At the r²SCAN shifted to the HSE06 gap level, CdBeSe2 (P-4m2) shows a theoretical onset above band gap of 0.05 eV, an onset of direct absorption at 10 per μm of 3.71 eV, a direct absorption at 589 nm of 0.00 per μm and an efficiency of an ideal solar cell 0.5 μm thick by direct absorption of 11.4 %. At the r²SCAN shifted to the HSE06 gap level, Ba2Ru7O18 (P-1) shows a theoretical onset above band gap of 0.05 eV, an onset of direct absorption at 10 per μm of 1.22 eV, a direct absorption at 589 nm of 40 per μm and an efficiency of an ideal solar cell 0.5 μm thick by direct absorption of 31.6 %. According to r²SCAN+rVV10 shifted to the HSE06 gap, Cu1 Sb1 Se3 Sr1 (P21/m) has a theoretical onset above band gap of 0.49 eV, an onset of direct absorption at 10 per μm of 2.54 eV, a direct absorption at 589 nm of 1.7 per μm and an efficiency of an ideal solar cell 0.5 μm thick by direct absorption of 19.1 %. According to r²SCAN shifted to the HSE06 gap with spin–orbit coupling, La3MgAlTe7 (P63) has a theoretical onset above band gap of 0.40 eV, an onset of direct absorption at 10 per μm of 2.52 eV, a direct absorption at 589 nm of 0.46 per μm and an efficiency of an ideal solar cell 0.5 μm thick by direct absorption of 15.8 %. According to r²SCAN+rVV10 shifted to the HSE06 gap, Ac2 Pm1 Se6 Tl3 (C2/m) (remark: 4f levels left out) has a theoretical onset above band gap of 0.67 eV, an onset of direct absorption at 10 per μm of 3.50 eV, a direct absorption at 589 nm of 0.00 per μm and an efficiency of an ideal solar cell 0.5 μm thick by direct absorption of 7.2 %. At the r²SCAN+rVV10 shifted to the HSE06 gap level, KMgInP2 (C2/m) shows a theoretical onset above band gap of 0.06 eV, an onset of direct absorption at 10 per μm of 2.93 eV, a direct absorption at 589 nm of 3.5 per μm and an efficiency of an ideal solar cell 0.5 μm thick by direct absorption of 24.3 %. At the r²SCAN+rVV10 shifted to the HSE06 gap level, Ac2 Rb3 S6 U1 (C2/m) shows a theoretical onset above band gap of 0.03 eV, an onset of direct absorption at 10 per μm of 4.34 eV, a direct absorption at 589 nm of 3.5 per μm and an efficiency of an ideal solar cell 0.5 μm thick by direct absorption of 30.1 %. According to r²SCAN shifted to the HSE06 gap, Bi1 Co2 Sb1 Ti2 (Pm) has a theoretical onset above band gap of 0.60 eV, an onset of direct absorption at 10 per μm of 2.00 eV, a direct absorption at 589 nm of 34 per μm and an efficiency of an ideal solar cell 0.5 μm thick by direct absorption of 17.5 %. According to r²SCAN shifted to the HSE06 gap with spin–orbit coupling, silver bismuth ditelluride (AgBiTe2) (Pnma) has a theoretical onset above band gap of 0.21 eV, an onset of direct absorption at 10 per μm of 1.05 eV, a direct absorption at 589 nm of 64 per μm and an efficiency of an ideal solar cell 0.5 μm thick by direct absorption of 14.8 %. At the r²SCAN shifted to the HSE06 gap level, Ba3 Ir1 Lu2 O9 (P-3m1) shows a theoretical onset above band gap of 0.06 eV, an onset of direct absorption at 10 per μm of 2.15 eV, a direct absorption at 589 nm of 6.3 per μm and an efficiency of an ideal solar cell 0.5 μm thick by direct absorption of 23.9 %. According to r²SCAN+rVV10 shifted to the HSE06 gap, Mn1 Se6 Tl2 Zr2 (C2/m) has a theoretical onset above band gap of 0.34 eV, an onset of direct absorption at 10 per μm of 1.87 eV, a direct absorption at 589 nm of 21 per μm and an efficiency of an ideal solar cell 0.5 μm thick by direct absorption of 23.3 %. At the r²SCAN+rVV10 shifted to the HSE06 gap level, Na2 Np2 S6 U1 (C2/m) shows a theoretical onset above band gap of 0.18 eV, an onset of direct absorption at 10 per μm of 1.82 eV, a direct absorption at 589 nm of 22 per μm and an efficiency of an ideal solar cell 0.5 μm thick by direct absorption of 25.0 %. At the r²SCAN+rVV10 shifted to the HSE06 gap level, Ga1 Sb1 Sr2 Te5 (Cmc21) shows a theoretical onset above band gap of 0.56 eV, an onset of direct absorption at 10 per μm of 2.03 eV, a direct absorption at 589 nm of 13 per μm and an efficiency of an ideal solar cell 0.5 μm thick by direct absorption of 17.0 %. According to r²SCAN+U shifted to the HSE06 gap, Ba2MnNbO6 (C2/c) has a theoretical onset above band gap of 0.14 eV, an onset of direct absorption at 10 per μm of 3.14 eV, a direct absorption at 589 nm of 0.00 per μm and an efficiency of an ideal solar cell 0.5 μm thick by direct absorption of 7.1 %. According to r²SCAN shifted to the HSE06 gap, O4 Pr2 Si1 Te1 (P21/c) (remark: 4f levels left out) has a theoretical onset above band gap of 0.66 eV, an onset of direct absorption at 10 per μm of 3.58 eV, a direct absorption at 589 nm of 0.00 per μm and an efficiency of an ideal solar cell 0.5 μm thick by direct absorption of 2.8 %. At the r²SCAN shifted to the HSE06 gap level, K2 O6 Os1 Sr1 (I4/m) shows a theoretical onset above band gap of 0.43 eV, an onset of direct absorption at 10 per μm of 3.08 eV, a direct absorption at 589 nm of 0.00 per μm and an efficiency of an ideal solar cell 0.5 μm thick by direct absorption of 8.9 %. At the r²SCAN shifted to the HSE06 gap level, Ca1 Nb1 O3 (P-1) shows a theoretical onset above band gap of 0.07 eV and an efficiency of an ideal solar cell 0.5 μm thick by direct absorption of 23.2 %. At the r²SCAN+rVV10 shifted to the HSE06 gap level, Be1 Na1 Sc1 Te3 (Cmcm) shows a theoretical onset above band gap of 0.15 eV, an onset of direct absorption at 10 per μm of 2.16 eV, a direct absorption at 589 nm of 7.7 per μm and an efficiency of an ideal solar cell 0.5 μm thick by direct absorption of 26.0 %. According to r²SCAN+rVV10 shifted to the HSE06 gap, Br1 F3 Ru1 (Cmmm) has a theoretical onset above band gap of 0.05 eV, an onset of direct absorption at 10 per μm of 3.12 eV, a direct absorption at 589 nm of 0.00 per μm and an efficiency of an ideal solar cell 0.5 μm thick by direct absorption of 7.4 %. At the r²SCAN+rVV10 shifted to the HSE06 gap level, RbNbS6 (Cc) shows a theoretical onset above band gap of 0.07 eV, an onset of direct absorption at 10 per μm of 2.91 eV, a direct absorption at 589 nm of 0.00 per μm and an efficiency of an ideal solar cell 0.5 μm thick by direct absorption of 8.1 %. According to r²SCAN+rVV10 shifted to the HSE06 gap, Ba1 S2 Sn1 (P21/m) has a theoretical onset above band gap of 0.05 eV, an onset of direct absorption at 10 per μm of 2.57 eV, a direct absorption at 589 nm of 5.7 per μm and an efficiency of an ideal solar cell 0.5 μm thick by direct absorption of 31.9 %. According to r²SCAN+U shifted to the HSE06 gap, O24 P6 V7 (P-1) has a theoretical onset above band gap of 0.00 eV, an onset of direct absorption at 10 per μm of 1.40 eV, a direct absorption at 589 nm of 2.2 per μm and an efficiency of an ideal solar cell 0.5 μm thick by direct absorption of 26.3 %. At the r²SCAN shifted to the HSE06 gap level, CdZn4Se5 (P3m1) shows a theoretical onset above band gap of 0.17 eV, an onset of direct absorption at 10 per μm of 3.61 eV, a direct absorption at 589 nm of 1.2 per μm and an efficiency of an ideal solar cell 0.5 μm thick by direct absorption of 20.6 %. At the r²SCAN shifted to the HSE06 gap level, α-osmium tetraphosphide (P21/c) shows a theoretical onset above band gap of 0.56 eV, an onset of direct absorption at 10 per μm of 2.53 eV, a direct absorption at 589 nm of 4.9 per μm and an efficiency of an ideal solar cell 0.5 μm thick by direct absorption of 16.7 %.